DFT results

Cs3ScF6 [Fm-3m] (on the lattice of Cs3TbF6) was studied in HSE06+BSE, where its Eb^exc of the direct-exciton ground state equals 2.589 eV, its energy of the first bright exciton equals 5.639 eV and its real part of the complex refractive index at 589 nm with excitonic effects equals 1.559.
Within r2SCAN meta-GGA, Cr₃Si₄ [I4/mmm] is found to have an imaginary part of the interband dielectric function at 0.5 eV of 17, an imaginary part of the interband dielectric function at 0.75 eV of 20, an imaginary part of the interband dielectric function at 1 eV of 27, an imaginary part of the interband dielectric function at 1.25 eV of 33, an imaginary part of the interband dielectric function at 1.5 eV of 18 and an imaginary part of the interband dielectric function at 2 eV of 14.